At the LDA level, BeMn3Te4 [Cm] shows a magnetic moment of 0.00 μB per formula unit. At the r²SCAN level, ZrMnAs2 [P4/nmm] shows a magnetic moment of 3.50 μB per formula unit. At the r2SCANh level, AlCs$_{6}$Sb$_{3}$ [P6$_{3}$/mmc, hexagonal] shows a magnetic moment of 0.00 μB per formula unit. According to r²SCAN, Sr$_{3}$N$_{2}$Te [Pnma, orthorhombic] has a magnetic moment of 0.00 μB per formula unit. At the r2SCAN+rVV10 level, Ti$_{5}$Rb$_{2}$O$_{8}$N$_{2}$ [Cm, monoclinic] shows a magnetic moment of 0.00 μB per formula unit. According to r²SCAN, Au$_{2}$CuNi [P4/mmm, tetragonal] has a magnetic moment of 0.00 μB per formula unit. At the r²SCAN level, Sc2In4O9 [P-3c1] shows a magnetic moment of 0.00 μB per formula unit. According to r²SCAN, ReGdH$_{4}$ [Cmcm, orthorhombic] has a magnetic moment of 0.00 μB per formula unit. At the r²SCAN level, GaInPt$_{2}$ [P2$_{1}$/m, monoclinic] shows a magnetic moment of 0.00 μB per formula unit. At the r2SCAN+rVV10 level, LiKS [P6$_{3}$/mmc, hexagonal] shows a magnetic moment of 0.00 μB per formula unit. At the r²SCAN level, HfTa2Mn3 [P4/mmm] shows a magnetic moment of 0.40 μB per formula unit. At the r²SCAN level, Na2Ni2SnO6 [C2] shows a magnetic moment of 0.00 μB per formula unit. According to r²SCAN, Ni$_{2}$PrAs$_{2}$ [P4/nmm, tetragonal] (remark: 4f moments left out) has a magnetic moment of 0.00 μB per formula unit. According to r2SCAN+rVV10, Bi(BF4)F2 [P21] has a magnetic moment of 0.00 μB per formula unit. According to r2SCAN+rVV10, Hg8Mo3O13 [P2/c] has a magnetic moment of 0.00 μB per formula unit. According to r2SCAN+U, Ni$_{2}$Ti$_{3}$VP$_{6}$O$_{24}$ [P1, triclinic] has a magnetic moment of 3.00 μB per formula unit.